{"formula": "Y₂Cu₃GaGe₄", "sg": "P-4m2, tetragonal", "case": "neutral missing germanium atom (site 2 of 3), 30-site supercell", "xc": "HSE12s", "density of electronic states g(E) within roughly 0.4 eV on either side of the Fermi level [states/eV per atom]": 0.190}
{"formula": "Sc₂CuAg₃Al₆", "sg": "P-6m2, hexagonal", "xc": "DFT-PBEsol", "atomic volume [Å^3/atom]": 17.1}